Computed values

TiRhCoAl (P4mm) by GGA-PBEsol => volume of the unit cell (4 atoms) 51.84 Å³, volume per atom 12.96 Å³
HgGaAlSe3Te (P1) by N12 => cell volume V (Z = 1) 192.5 Å³